First-principles data

MnSe in #186 by r2SCAN+rVV10 => largest atom-resolved magnetic moment 4.24 μB, magnetization 0.00 T, magnetic energy difference ΔE = E_other − EFM (lowest-energy other order) -133 meV per magnetic atom
Cu5V2O10 in #12 by DFT (r2SCAN) => largest atom-resolved magnetic moment 0.65 μB, magnetization 0.00 T
Mn2O3(OH) in P21 by r2SCAN+U+rVV10 => largest atom-resolved magnetic moment 3.18 μB, magnetization 1.34 T, absolute spin polarisation at the Fermi level 100 %, magnetic energy difference ΔE = E_other − EFM (lowest-energy other order) 43 meV per magnetic atom
CoF4 in Cmce by r2SCAN+U => largest atom-resolved magnetic moment 3.28 μB, magnetization 0.94 T
SrNi5 in #147 by DFT (r2SCAN) (remark: the magnetic order is undecided) => largest atom-resolved magnetic moment 0.80 μB, magnetization 0.00 T, absolute spin polarisation at the Fermi level 0.0 %, magnetic energy difference ΔE = E_other − EFM (lowest-energy other order) -2 meV per magnetic atom
Na2Ti2As2O in #139 by DFT (r2SCAN) => largest atom-resolved magnetic moment 0.48 μB, magnetization 0.00 T, magnetic energy difference ΔE = E_other − EFM (lowest-energy other order) -20 meV per magnetic atom
CeNi2Ga7 in #63 by DFT (r2SCAN) (remark: the magnetic order is undecided) => largest atom-resolved magnetic moment 0.93 μB, magnetization 0.00 T, absolute spin polarisation at the Fermi level 0.0 %, magnetic energy difference ΔE = E_other − EFM (lowest-energy other order) -1 meV per magnetic atom
CrSeBr in #109 by r2SCAN+rVV10 => largest atom-resolved magnetic moment 2.96 μB, magnetization 0.51 T, magnetic energy difference ΔE = E_other − EFM (lowest-energy other order) 20 meV per magnetic atom
UPd2Ga3 in P6/mmm by DFT (r2SCAN) (remark: the magnetic order is undecided) => largest atom-resolved magnetic moment 2.46 μB, magnetization 0.00 T, absolute spin polarisation at the Fermi level 0.0 % [experiment: UPd2Ga3 (BaB2Pt3 type, P63/mmc): ordered moment = 0.5 μB (for U, neutron diffraction)]
KBaTiOsO6 in P4/nmm by r2SCAN+U => largest atom-resolved magnetic moment 1.19 μB, magnetization 0.00 T, magnetic energy difference ΔE = E_other − EFM (lowest-energy other order) -155 meV per magnetic atom
Hf3Fe4Ge4 in Immm by DFT (LDA) (remark: the magnetic order is undecided) => largest atom-resolved magnetic moment 0.53 μB, magnetization 0.00 T, absolute spin polarisation at the Fermi level 0.0 %, magnetic energy difference ΔE = E_other − EFM (lowest-energy other order) -1 meV per magnetic atom
CuFeOF3 in P-1 by r2SCAN+rVV10 => largest atom-resolved magnetic moment 3.81 μB, magnetization 0.00 T, magnetic energy difference ΔE = E_other − EFM (lowest-energy other order) -5 meV per magnetic atom
CsTi2Cu2As3 in P-4m2 by DFT (r2SCAN) => largest atom-resolved magnetic moment 0.26 μB, magnetization 0.04 T, absolute spin polarisation at the Fermi level 18 %, magnetic energy difference ΔE = E_other − EFM (lowest-energy other order) 0.0 meV per magnetic atom
Mn2GeRuO6 in #146 by r2SCAN+U => largest atom-resolved magnetic moment 4.09 μB, magnetization 0.87 T, magnetic energy difference ΔE = E_other − EFM (lowest-energy other order) 12 meV per magnetic atom
Eu2GeS4 in #4 by r2SCAN+rVV10 => largest atom-resolved magnetic moment 6.84 μB, magnetization 0.97 T, magnetic energy difference ΔE = E_other − EFM (lowest-energy other order) 3 meV per magnetic atom
NiSeS in #31 by DFT (r2SCAN) => largest atom-resolved magnetic moment 1.23 μB, magnetization 0.00 T, magnetic energy difference ΔE = E_other − EFM (lowest-energy other order) -140.7 meV per magnetic atom
TiBe4Al in #216 by DFT (r2SCAN) => largest atom-resolved magnetic moment 0.77 μB, magnetization 0.23 T, absolute spin polarisation at the Fermi level 77 %, magnetic energy difference ΔE = E_other − EFM (lowest-energy other order) 21 meV per magnetic atom
LiMnCl4 in #43 by r2SCAN+U => largest atom-resolved magnetic moment 3.77 μB, magnetization 0.36 T, magnetic energy difference ΔE = E_other − EFM (lowest-energy other order) 5 meV per magnetic atom
CdFeI4 in I-4 by r2SCAN+rVV10 => largest atom-resolved magnetic moment 3.44 μB, magnetization 0.00 T, magnetic energy difference ΔE = E_other − EFM (lowest-energy other order) -3 meV per magnetic atom
CaCrRhO4 in P21/m by r2SCAN+U => largest atom-resolved magnetic moment 2.46 μB, magnetization 0.00 T, magnetic energy difference ΔE = E_other − EFM (lowest-energy other order) -24 meV per magnetic atom
Ba2EuO3 in #164 by DFT (r2SCAN) => largest atom-resolved magnetic moment 6.59 μB, magnetization 0.00 T, absolute spin polarisation at the Fermi level 0.0 %, magnetic energy difference ΔE = E_other − EFM (lowest-energy other order) -5 meV per magnetic atom
VH2 in #194 by DFT (r2SCAN) => largest atom-resolved magnetic moment 0.77 μB, magnetization 0.00 T, absolute spin polarisation at the Fermi level 0.0 %
Mn11O16 in #3 by r2SCAN+U => largest atom-resolved magnetic moment 4.04 μB, magnetization 0.95 T, magnetic energy difference ΔE = E_other − EFM (lowest-energy other order) -8.3 meV per magnetic atom
TaMnGe in Pnma by DFT (r2SCAN) => largest atom-resolved magnetic moment 2.50 μB, magnetization 0.57 T, absolute spin polarisation at the Fermi level 16 %, magnetic energy difference ΔE = E_other − EFM (lowest-energy other order) 25 meV per magnetic atom